First-principles data

compound, symmetry, system, functional, remark, result, experiment
amorphous Al63La32Si5 oxide, -, -, r2SCAN+rVV10, a learned potential made the glass, ρ 4.343 g/cm³; tensile modulus 108.066 GPa; average cation coordination number 5.271; average bond length 2.115 Å; formation energy -3.408 eV atom⁻¹, -
Mo3YN6, P63/mcm, -, DFT (r2SCAN), -, mass density 6.01 g/cm³; crystal binding energy relative to isolated atoms 5.63 eV atom⁻¹; DOS at EF 0.576 per eV per atom, -
GaCuGe2O6, R3, -, DFT (r2SCAN), -, mass density 6.362 g/cm³; mean distance to the closest neighbouring atom 1.893 Å; lattice constant a 4.975 Å; lattice parameter c 13.68 Å; average Ge-site bond length (6 nearest neighbors) 1.910 Å, -
amorphous Ta0.34Hf0.29Y0.24Ti0.13O2.05, -, -, r2SCAN+rVV10, a learned potential made the glass, ρ 7.367 g/cm³; tensile modulus 117.113 GPa; average cation coordination number 6.290; average bond length 2.106 Å; formation energy -3.469 eV atom⁻¹, -
InSi3C3N, Pm, -, DFT (r2SCAN), -, mass density 4.56 g/cm³; E_compound − E_competing phases 227 meV/atom; crystal binding energy relative to isolated atoms 5.72 eV atom⁻¹, -
NiCe, Fd-3m, without spin polarization, DFT (r2SCAN), -, mass density 9.94 g/cm³; crystal binding energy relative to isolated atoms 4.70 eV atom⁻¹, -
PtB (platinum monoboride), R-3m, -, r2SCAN+D4, -, mass density 14.84 g/cm³; E_compound − E_competing phases 14 meV/atom; DOS at EF 0.17 per eV per atom, "PtB (hexagonal, P63/mmc): density = 17.25 g/cm³ (theoretical density)"
ZnRhTa2, P4/nmm, without spin polarization, DFT (r2SCAN), -, mass density 13.93 g/cm³; crystal binding energy relative to isolated atoms 6.07 eV atom⁻¹; DOS at EF 0.433 per eV per atom, -
denningite-type MnTe2O5, -, -, r2SCAN+U, -, mass density 5.14 g/cm³; E_compound − E_competing phases 3 meV/atom, -
Ga2PbPt2, P63/mmc, -, DFT (r2SCAN), -, mass density 12.61 g/cm³; mean distance to the closest neighbouring atom 2.602 Å; lattice constant a 4.106 Å; lattice parameter c 13.29 Å; average Ga-site bond length (4 nearest neighbors) 2.550 Å, -
Sr2AuN, Cmcm, -, DFT (r2SCAN), -, mass density 6.82 g/cm³; E_compound − E_competing phases 3 meV/atom; crystal binding energy relative to isolated atoms 3.70 eV atom⁻¹; DOS at EF 0.08 per eV per atom, -
"amorphous lanthanum aluminum scandium oxynitride (Al/(La+Al+Sc) = 0.33, Sc/(La+Al+Sc) = 0.07, N/(N+O) = 0.43)", -, -, r2SCAN+rVV10, a learned potential made the glass, ρ 5.392 g/cm³; tensile modulus 93.496 GPa; average cation coordination number 5.362; average bond length 2.322 Å; formation energy -2.599 eV atom⁻¹, -
YTa3N6, P21/m, -, DFT (r2SCAN), -, mass density 10.47 g/cm³; E_compound − E_competing phases 58 meV/atom; crystal binding energy relative to isolated atoms 7.05 eV atom⁻¹, -
RaSiSe3, Pnma, -, DFT (r2SCAN), -, mass density 5.51 g/cm³; E_compound − E_competing phases 42 meV/atom, -
BiTlO3, R3c, -, DFT (r2SCAN), -, mass density 9.84 g/cm³; E_compound − E_competing phases 29 meV/atom; crystal binding energy relative to isolated atoms 3.58 eV atom⁻¹, -
"amorphous silicon aluminum oxynitride (Al/(Si+Al) = 0.39, N/(N+O) = 0.17)", -, -, r2SCAN+rVV10, a learned potential made the glass, ρ 2.63 g/cm³, -
Mg2SnPBr3, P-3m1, -, r2SCAN+rVV10, -, mass density 4.14 g/cm³; E_compound − E_competing phases 30 meV/atom; crystal binding energy relative to isolated atoms 3.34 eV atom⁻¹; DOS at EF 0.15 per eV per atom, -
Ni8Ir, I4/mmm, -, DFT (r2SCAN), -, mass density 11.06 g/cm³; E_compound − E_competing phases 10 meV/atom; crystal binding energy relative to isolated atoms 4.92 eV atom⁻¹; DOS at EF 1.01 per eV per atom, -
Sr3NiO5, Pnma, -, r2SCAN+U, -, mass density 5.17 g/cm³; E_compound − E_competing phases 107 meV/atom, -
GaSc2GeO2, P-4m2, -, DFT-PBEsol, -, mass density 4.73 g/cm³; E_compound − E_competing phases 108 meV/atom; DOS at EF 0.32 per eV per atom, -
DySiO, R-3m, -, vdW-DF3-opt2, -, mass density 6.71 g/cm³; E_compound − E_competing phases 2 meV/atom, -
FeMnSi2, P21, -, DFT (r2SCAN), -, mass density 6.11 g/cm³; E_compound − E_competing phases 37 meV/atom; crystal binding energy relative to isolated atoms 4.60 eV atom⁻¹; DOS at EF 0.50 per eV per atom, -
PtNd2O4, Cmce, -, DFT (r2SCAN), -, mass density 8.89 g/cm³; E_compound − E_competing phases 17 meV/atom, -
amorphous Sb0.24Te0.44Se0.32, -, -, r2SCAN+rVV10, a learned potential made the glass, ρ 5.52 g/cm³, -